crystal & symmetry & method & remark & result \\
\hline
MgZn3S2Se2 & P3m1 & PET-OMat-S (machine-learned potential) & - & unit cell volume 181.2 Å³; number of formula units Z 1; volume per atom 22.65 Å³ \\
trigonal Ir1 Se2 & P3̄m1, #164 & rev-vdW-DF2 & - & unit cell volume (Z = 1) 60.72 Å³; volume per atom 20.24 Å³ \\
monoclinic Cd2 Hg1 S5 Zn2 & Cm, #8 & HSE06 & - & unit cell volume 464.4 Å³; number of formula units Z 2 \\
orthorhombic Al2 Cr3 Ga2 & Cmmm, #65 & PET-OMat-S (machine-learned potential) & - & unit cell volume 199.6 Å³; number of atoms in the cell 14; volume per atom 14.25 Å³ \\
hexagonal Ge1 Se1 & P6₃mc, #186 & r2SCAN+rVV10 & - & unit cell volume 101.0 Å³; number of atoms in the cell 4; volume per atom 25.24 Å³ \\
monoclinic Ga3 In3 P1 Sb5 & Cm, #8 & r2SCAN & - & unit cell volume (24 atoms) 726.4 Å³ \\
RhRu3Ni2 & Pm & PBEsol & doubtful: it relaxed to a cell whose proportions differ from the given one's by over 8% & unit cell volume (Z = 1) 75.14 Å³ \\
Tl3PmAc2Se6 & C2/m & r2SCAN+rVV10 & - & unit cell volume 780.2 Å³; number of formula units Z 2 \\
chalcopyrite BeSiN₂ & I4̄2d, #122 & PET-OMAD-S+D3(BJ) (machine-learned potential) & - & unit cell volume 131.0 Å³; number of atoms in the cell 16 \\
trigonal Ba1 O9 Sr2 Zr3 & P3̄m1, #164 & rigid-ion Morse (force field) & - & unit cell volume (Z = 1) 217.7 Å³ \\
orthorhombic Ga5 Ru1 Sc6 & Cmmm, #65 & r2SCAN & - & unit cell volume 434.9 Å³; number of atoms in the cell 24 \\
hexagonal Li5 N3 Ni3 & P6̄2m, #189 & r2SCAN & - & unit cell volume (11 atoms) 125.5 Å³ \\
monoclinic B1 H1 O2 & Cc, #9 & r2SCAN+rVV10 & - & unit cell volume (16 atoms) 107.8 Å³ \\
monoclinic Ge4 O9 Zn1 & C2, #5 & r2SCAN+rVV10 & - & unit cell volume 318.2 Å³; number of atoms in the cell 28; volume per atom 11.36 Å³ \\
monoclinic Na2 Se3 Zn2 & C2/c, #15 & r2SCAN+rVV10 & - & unit cell volume 1276 Å³; number of formula units Z 8 \\
Ge2BiSbTe5 & Cm & PBEsol & - & unit cell volume (18 atoms) 548.4 Å³ \\
monoclinic Pd2 Sr2 Zn1 & C2/c, #15 & MACE-MPA-0 (machine-learned potential) & - & unit cell volume (20 atoms) 494.1 Å³ \\
monoclinic H4 K2 Na2 S3 Se1 & Cm, #8 & r2SCAN & - & unit cell volume 505.3 Å³; number of formula units Z 2 \\
tetragonal Ge1 In2 Te1 & I4̄2d, #122 & PBEsol & - & unit cell volume 515.9 Å³; number of atoms in the cell 16 \\
monoclinic Cu2 Hg1 In2 S4 Se1 & Cm, #8 & PET-OMAD-S (machine-learned potential) & - & unit cell volume (20 atoms) 445.4 Å³; volume per atom 22.27 Å³ \\
orthorhombic Co1 F4 Pt1 & Cmmm, #65 & PBE & - & unit cell volume (Z = 2) 163.6 Å³ \\
LiCdSeI & R3m & PBEsol & - & unit cell volume (hexagonal axes) 355.5 Å³; number of formula units Z 3 \\
orthorhombic Cs1 Rb1 S4 Sm1 Y1 & Pmma, #51 & r2SCAN & - & unit cell volume (Z = 2) 464.3 Å³ \\
tetragonal Ca1 Mg3 Zn1 & I4mm, #107 & r2SCAN & - & unit cell volume 249.3 Å³; number of formula units Z 2 \\
zinc-blende ZnSe & - & r2SCAN & - & unit cell volume (Z = 4) 182.0 Å³ \\
KLaTe2 & R-3m & r2SCAN+rVV10 & - & unit cell volume (hexagonal axes) 460.6 Å³; number of atoms in the cell 12 \\
AuZn2Al & I-4m2 & PBEsol & - & unit cell volume 121.1 Å³; number of formula units Z 2; volume per atom 15.14 Å³ \\
hexagonal O3 Ra1 Ti1 & P6₃mc, #186 & r2SCAN & - & unit cell volume (Z = 2) 157.4 Å³ \\
trigonal Al1 P1 S1 Si1 & P3m1, #156 & r2SCAN+D3(BJ) & - & unit cell volume 84.51 Å³; number of formula units Z 1 \\
monoclinic B16 Co7 Ge1 O32 & C2, #5 & r2SCAN+U & - & unit cell volume 903.8 Å³; number of atoms in the cell 112 \\
hexagonal Mo1 S2 & P6̄m2, #187 & rVV10 & - & unit cell volume (3 atoms) 59.87 Å³ \\
tetragonal Fe2 Pd9 Pt1 & P4/mmm, #123 & EAM (force field) & - & unit cell volume 170.6 Å³; number of formula units Z 1 \\